BaPtH₄ [#15] was studied in DFT-r2SCAN, where its volumetric mass density equals 6.56 g/cm3, its E$_{compound}$ − E$_{competing}$ phases equals -49 meV/atom and its cohesive energy of the solid equals 3.50 eV atom⁻¹.
CdPb$_2$F$_6$ [P-3m1] was studied in DFT-r2SCAN, where its volumetric mass density equals 7.45 g/cm3, its E$_{compound}$ − E$_{competing}$ phases equals 19 meV/atom and its cohesive energy of the solid equals 3.85 eV atom⁻¹.
Within DFT-r2SCAN, CdBiO$_2$F [P-1] is found to have a volumetric mass density of 7.34 g/cm3 and a cohesive energy of the solid of 3.64 eV atom⁻¹.
GeCl$_4$ [I-43m] was studied in r2SCAN+rVV10, where its volumetric mass density equals 2.14 g/cm3, its E$_{compound}$ − E$_{competing}$ phases equals 33 meV/atom and its cohesive energy of the solid equals 2.98 eV atom⁻¹.
Na3ScBr6 [P21/c] was studied in r2SCAN+rVV10, where its volumetric mass density equals 3.63 g/cm3, its E$_{compound}$ − E$_{competing}$ phases equals 14 meV/atom and its cohesive energy of the solid equals 3.50 eV atom⁻¹.
Mn$_2$NiO$_4$ [Fdd2] was studied in r2SCAN+U, where its volumetric mass density equals 5.13 g/cm3 and its E$_{compound}$ − E$_{competing}$ phases equals 68 meV/atom.
Within DFT-PBE, Ru$_2$TaHf [Fm-3m] (no spin) is found to have a volumetric mass density of 14.13 g/cm3, a cohesive energy of the solid of 7.54 eV atom⁻¹ and a Fermi-level density of states of 0.86 per eV per atom.
Within r2SCAN+rVV10, BeMgTe$_2$ [Pmc2$_1$] is found to have a volumetric mass density of 4.34 g/cm3 and a cohesive energy of the solid of 3.37 eV atom⁻¹.
Within DFT-PBE, LaCa$_4$As$_3$ [I4/mcm] is found to have a volumetric mass density of 3.89 g/cm3, an E$_{compound}$ − E$_{competing}$ phases of 105 meV/atom, a cohesive energy of the solid of 3.63 eV atom⁻¹ and a Fermi-level density of states of 0.43 per eV per atom.
Within DFT-PBE, Ga$_3$Zr$_5$ [P6$_3$/mcm] is found to have a volumetric mass density of 6.75 g/cm3, an E$_{compound}$ − E$_{competing}$ phases of 7 meV/atom, a cohesive energy of the solid of 5.37 eV atom⁻¹ and a Fermi-level density of states of 1.20 per eV per atom.
Within DFT-r2SCAN, CrSc$_6$O$_{12}$ [R-3] is found to have a volumetric mass density of 4.11 g/cm3, an E$_{compound}$ − E$_{competing}$ phases of 62 meV/atom and a cohesive energy of the solid of 6.58 eV atom⁻¹.
Within DFT-r2SCAN, LaP$_3$O$_9$ [C2/m] is found to have a volumetric mass density of 3.39 g/cm3, an E$_{compound}$ − E$_{competing}$ phases of 6 meV/atom and a cohesive energy of the solid of 5.77 eV atom⁻¹. Experimentally, LaP3O9 (amorphous) has a density of 3.26 g/cm³ (melt-quenched glass).
PrPdIn₅ [#123] was studied in r2SCAN+rVV10, where its volumetric mass density equals 8.16 g/cm3, its E$_{compound}$ − E$_{competing}$ phases equals 0 meV/atom and its Fermi-level density of states equals 0.38 per eV per atom.
Within r2SCAN+rVV10, LiBF$_4$ [P4/n] is found to have a volumetric mass density of 2.16 g/cm3 and a cohesive energy of the solid of 5.05 eV atom⁻¹. When LiBF4 (P3121) is measured, the density is 1.967 g/cm³.
Within DFT-r2SCAN, Sn$_5$Cs$_4$ [I4mm] is found to have a volumetric mass density of 4.17 g/cm3, an E$_{compound}$ − E$_{competing}$ phases of 118 meV/atom and a cohesive energy of the solid of 2.38 eV atom⁻¹.
KMn2SnO6 [Ama2] was studied in r2SCAN+rVV10, where its volumetric mass density equals 4.01 g/cm3, its E$_{compound}$ − E$_{competing}$ phases equals 87 meV/atom and its cohesive energy of the solid equals 4.83 eV atom⁻¹.
Within DFT-r2SCAN, LiCuGe [Amm2] is found to have a volumetric mass density of 5.70 g/cm3, a cohesive energy of the solid of 3.32 eV atom⁻¹ and a Fermi-level density of states of 0.213 per eV per atom.
LaNbO4 [I41/a] was studied in DFT-PBE, where its volumetric mass density equals 5.67 g/cm3, its E$_{compound}$ − E$_{competing}$ phases equals -89 meV/atom and its cohesive energy of the solid equals 7.11 eV atom⁻¹. When LaNbO4 (monoclinic, C2/c) is measured, the density is 5.906 g/cm³ (powder, X-ray density, XRD unit cell).
Na2HfO3 [C2/m] was studied in r2SCAN+rVV10, where its volumetric mass density equals 6.25 g/cm3, its E$_{compound}$ − E$_{competing}$ phases equals -101 meV/atom and its cohesive energy of the solid equals 5.80 eV atom⁻¹.
PbRb$_2$F$_6$ [P-3m1] was studied in DFT-r2SCAN, where its volumetric mass density equals 5.20 g/cm3, its E$_{compound}$ − E$_{competing}$ phases equals -56 meV/atom and its cohesive energy of the solid equals 3.70 eV atom⁻¹.
RhPmAs [I4$_1$md] was studied in DFT-r2SCAN, where its volumetric mass density equals 8.57 g/cm3, its E$_{compound}$ − E$_{competing}$ phases equals 21 meV/atom and its Fermi-level density of states equals 0.46 per eV per atom.
Ru$_2$CsP$_2$ [I4/mmm] was studied in r2SCAN+rVV10, where its volumetric mass density equals 5.87 g/cm3, its E$_{compound}$ − E$_{competing}$ phases equals -81 meV/atom, its cohesive energy of the solid equals 4.98 eV atom⁻¹ and its Fermi-level density of states equals 0.47 per eV per atom.
ScS [P6$_3$/mmc] was studied in r2SCAN+rVV10, where its volumetric mass density equals 3.58 g/cm3, its cohesive energy of the solid equals 5.73 eV atom⁻¹ and its Fermi-level density of states equals 0.54 per eV per atom. As measured, ScS (NaCl type, Fm-3m) has a density of 3.66 g/cm³ (298 K).
Within r2SCAN+rVV10, VCsF$_6$ [R-3] is found to have a volumetric mass density of 3.85 g/cm3, an E$_{compound}$ − E$_{competing}$ phases of -151 meV/atom and a cohesive energy of the solid of 4.53 eV atom⁻¹.